[v2-sregTM] MnRh5Ni2 [I4/mmm, No. 139] (remark: doubtful): density of states within about 0.2 eV of the Fermi level = 1.174 states/eV per atom, spin polarisation near the Fermi level = 21.15 %, largest spin moment on one atom = 3.327 μB
[HISS+SOC] Bi2Te3-type In2Te3 [R-3m, No. 166], P = 2 GPa: density of states within about 0.2 eV of the Fermi level = 0.175 states/eV per atom
[MS-PBEl] AgInPb5 [P4/mmm, No. 123]: density of states within about 0.2 eV of the Fermi level = 0.503 states/eV per atom
[LAK] TaNbMo3 [I4mm]: density of states within about 0.2 eV of the Fermi level = 0.555 states/eV per atom
[r2SCAN+SOC] Sn2SiGe2 [R3m, No. 160], P = 4 GPa: density of states within about 0.2 eV of the Fermi level = 0.097 states/eV per atom
[HSE] CuZn2Al(100) [I4/mmm, No. 139], 3.8 Å thick: density of states within about 0.2 eV of the Fermi level = 0.413 states/eV per atom
[GGA-PBEsol] SrCu [R-3m, No. 166]: density of states within about 0.2 eV of the Fermi level = 0.582 states/eV per atom, Drude plasma energy (mean over directions) = 3.755 eV, Drude plasma energy (in the basal plane) = 3.677 eV, Drude plasma energy (along c) = 3.908 eV, resistivity times mean free path, ρλ (mean over directions) = 20.69 10⁻¹⁶ Ω m², resistivity times mean free path, ρλ (in the basal plane) = 21.50 10⁻¹⁶ Ω m²
[r²SCAN] antiperovskite Mn4N [Pm-3m], at 6 GPa: density of states within about 0.2 eV of the Fermi level = 0.915 states/eV per atom, spin polarisation near the Fermi level = -31.90 %, largest spin moment on one atom = 3.904 μB [measured: Mn4N (ε, Pm-3m) at ambient pressure: ordered moment = 3.85 μB (for Mn, 77 K, Mn I site, neutron diffraction)]
[HSEsol] PtRh3 [Cmmm, No. 65]: density of states within about 0.2 eV of the Fermi level = 0.929 states/eV per atom, mean Fermi velocity = 6.097 10⁵ m/s
[vdW-DF2] ScRu2Co [P4/mmm]: density of states within about 0.2 eV of the Fermi level = 1.499 states/eV per atom, mean Fermi velocity = 2.951 10⁵ m/s, spin polarisation near the Fermi level = -26.18 %, largest spin moment on one atom = 0.899 μB
[WC] SrLaZn2Si2 [P-3m1, No. 164]: density of states within about 0.2 eV of the Fermi level = 0.419 states/eV per atom
[GGA-PBEsol] Mg2NiAl [P6_3/mmc, No. 194], uniaxial strain ε = -0.75% along [1-100]: density of states within about 0.2 eV of the Fermi level = 0.343 states/eV per atom, energy relative to the unstrained cell = 0.294 meV/atom, uniaxial stress, positive in tension = -0.795 GPa
[r²SCAN] Na6CdGe2(010) [C2/m, No. 12], 10.4 Å thick: density of states within about 0.2 eV of the Fermi level = 0.207 states/eV per atom
[HISS] CaPtAl2, (11-20)-cut slab, about 9 Å thick, orientation given in the ordered crystal's axes, with gallium in place of the outermost aluminum: density of states within about 0.2 eV of the Fermi level = 0.375 states/eV per atom
[MS-PBEl] Ti2AlC MAX phase [P63/mmc], +1% uniaxial strain along [0001]: density of states within about 0.2 eV of the Fermi level = 0.337 states/eV per atom
[r²SCAN] SrBaHfVO6 [F-43m, No. 216]: density of states within about 0.2 eV of the Fermi level = 0.354 states/eV per atom, spin polarisation near the Fermi level = 100 %, largest spin moment on one atom = 1.001 μB
[MS2] CdYZn4 [P6/mmm, No. 191]: density of states within about 0.2 eV of the Fermi level = 0.442 states/eV per atom
[SOGGA] V2TiMoSi4 [Pmm2]: density of states within about 0.2 eV of the Fermi level = 0.643 states/eV per atom
[r2SCAN+rVV10] OsNi5 [Cmmm, No. 65]: density of states within about 0.2 eV of the Fermi level = 1.300 states/eV per atom
[r2SCAN+rVV10] Nb2MoSe4Te2 [P3m1, No. 156]: density of states within about 0.2 eV of the Fermi level = 0.361 states/eV per atom, spin polarisation near the Fermi level = -46.73 %, largest spin moment on one atom = 0.611 μB
[r2SCAN+SOC] ScAuAl [P-62m, No. 189]: density of states within about 0.2 eV of the Fermi level = 0.290 states/eV per atom
[HSE] Ti2ZrRuN4 [P-6m2], at 6 GPa: density of states within about 0.2 eV of the Fermi level = 0.573 states/eV per atom
[LAK] Ta4WMoCu2 [Amm2]: density of states within about 0.2 eV of the Fermi level = 0.716 states/eV per atom
[BEEF-vdW] Ca2Au2Cu3 [C2/m, No. 12], uniaxial strain ε = -1.2% along [001]: density of states within about 0.2 eV of the Fermi level = 0.320 states/eV per atom